formula  space group  case  functional  peak thermoelectric power factor per relaxation time at room temperature [×10¹⁰ W/(m K² s)]  peak thermoelectric power factor per relaxation time at 600 K [×10¹⁰ W/(m K² s)]  peak thermoelectric power factor per relaxation time at 900 K [×10¹⁰ W/(m K² s)]
cubic ordered Ga0.25Al0.75Sb  P-43m, No. 215  valence-band holes  HSE06+SOC  5.1  16  33